BaYIn in P4/nmm
functional: r2SCAN meta-GGA
total magnetic moment per atom: 0.0 μB per atom

V2Ga in I4/mmm
functional: r2SCAN meta-GGA
total magnetic moment per atom: 0.0 μB per atom

Ti2Fe4AlGa in P4/mmm, 1 + 1 superlattice
functional: r2SCAN meta-GGA
total magnetic moment per atom: 0.2 μB per atom

Y3FeSn3 in C2/m
functional: r2SCAN meta-GGA
total magnetic moment per atom: 0.0 μB per atom

Cu5InO4 in No. 13
functional: r2SCAN meta-GGA
total magnetic moment per atom: 0.0 μB per atom

GeO4Sn in No. 88
functional: r2SCAN meta-GGA
total magnetic moment per atom: 0.0 μB per atom

CaLaPt in No. 123
functional: r2SCAN meta-GGA
total magnetic moment per atom: 0.0 μB per atom

Al4Co2NiRh in No. 166
functional: r2SCAN meta-GGA
total magnetic moment per atom: 0.0 μB per atom